Simulation summary

Task: estimate the band alignment (HSE06, as a correction to r²SCAN) result for the orthorhombic perovskite bismuth indate (100) surface (Pna2_1) (against: GaAs).
Answer: barrier for electrons from GaAs by HSE06 1.23 eV, barrier for holes from GaAs by HSE06 1.58 eV and limiting barrier from GaAs by HSE06 1.23 eV